Crystal  Space group  Method  Result
tetragonal PdB2O4  I-42d  r2SCAN+rVV10  unit cell volume 774.5 Å³; number of atoms in the cell 84
tetragonal Fe3Al4Si  P4/mmm  DFT-r2SCAN  unit cell volume (8 atoms) 94.96 Å³
orthorhombic ordered Hf1.5Ti1.5In  Pmm2  PET-OMAD-S (machine-learned potential)  unit cell volume 155.4 Å³; number of atoms in the cell 8
trigonal ReCl6 (rhenium(VI) chloride)  P-31m  r2SCAN+rVV10  unit cell volume (Z = 1) 165.0 Å³